DFT results

Compound, Symmetry, Functional, Result
Li2CdCl2Br2, Cmmm, DFT (r2SCAN), formation energy -1.65 eV/atom
tetragonal Ni2Sr3O6, "I4/mmm, tetragonal", r2SCAN+U, "plasma energy 1.65 eV; RMS Fermi velocity 2.18 ×10⁵ m/s; ρλ 44.2 ×10⁻¹⁶ Ω m²; ωp,min 0.01 eV; plasma frequency along the direction where it is highest 2.03 eV; ρ × λ (best axis) 29.5 ×10⁻¹⁶ Ω m²"
Ti2RhZn, P4/mmm, DFT (r2SCAN), width of the energy range where the principal components of Re ε differ in sign 0.00 eV; avg. Im ε_inter for λ from 800 to 2500 nm 34
layered double perovskite CdBi2Cs4Cl12, -, r2SCAN+rVV10, ratio of bulk modulus to shear modulus 2.12; longitudinal elastic wave velocity (vl) 2.79 km s⁻¹; transverse sound velocity 1.50 km s⁻¹; vm 1.68 km s⁻¹; Debye characteristic temperature 158 K; minimum lattice thermal conductivity 0.32 W/m·K